Computed values

1. orthorhombic YSc2Pt2In3 (Amm2): r2SCAN elastic modulus c44 42.7 GPa, elastic modulus c55 53.6 GPa, elastic modulus c66 52.9 GPa
2. monoclinic Li2PbThSe4 (P2/m): r²SCAN+rVV10 average electron effective mass 0.90 mₑ
3. Fm-3m Ag(100) on I-42m Cu2CdSnTe4(001): r²SCAN+rVV10 with HSE06 band edges (remark: this method failed a lab check: a barrier's change between two metals on one substrate) Schottky barrier height for electrons 0.389 eV, Schottky barrier height for holes 0.123 eV
4. triclinic Bi7Ta3O18 (P1), point defect N(O), site 1a at 0.12 0.51 0.43, in the growth that favours it most: r²SCAN with HSE06 band edges defect formation energy ΔHD,q (q = +1, EF = EV) 2.49 eV, defect formation energy ΔHD,q (q = 0, EF = EV) 3.72 eV, defect formation energy ΔHD,q (q = -1, EF = EV) 4.54 eV
5. tetragonal Sc3ZrSn2 (P-4m2): MS0 near-Fermi-level density of states (DOS, window half-width ≈ 0.2 eV) 0.752 states/eV per atom
6. monoclinic Fe2As3Te (Pm): r2SCAN tellurium 5s occupation number per atom 1.8, centre of gravity of the occupied Te 5s states with respect to the Fermi energy -12.20 eV, tellurium 5p occupation number per atom 4.0, centre of gravity of the occupied Te 5p states with respect to the Fermi energy -4.21 eV
7. C14H18CdO12S2 (P-1): r²SCAN+rVV10 mh at 17° to [100] 3.5 mₑ, mh* (17° from c) 9.7 mₑ, effective mass of holes at 15° to the ac-plane normal 16 mₑ
8. monoclinic Zr6C3N2 (C2/m): SevenNet-l3i5 (machine-learned potential) cell volume per atom 14.1 Å³ per atom
9. trigonal Cs2LiInF6 (P-3m1), +1.5% shear strain between [11-20] and [0001]: PBEsol (remark: without LO-TO splitting) highest phonon wavenumber at q = 0 (without LO–TO splitting) 504 cm^-1
10. orthorhombic HfTa5Mn6 (Cmmm): r2SCAN magnetic moment per atom 0.00 Bohr magnetons per atom
11. tetragonal Sc2HfZrO (P4/mmm): r2SCAN EFG tensor eigenvalue Vzz for O 2.37 ×10²¹ V/m², electric field gradient asymmetry η at the oxygen nucleus 0.00, magnitude of the O quadrupole coupling constant 1.47 MHz, maximum oxygen nuclear quadrupole resonance (NQR) frequency 0.440 MHz
12. C5H4O2S3 (P21/c): r²SCAN+rVV10 Bader partial charge averaged over C sites 0.22 e, Bader partial charge averaged over H sites 0.08 e, Bader partial charge averaged over O sites -1.12 e, Bader partial charge averaged over S sites 0.28 e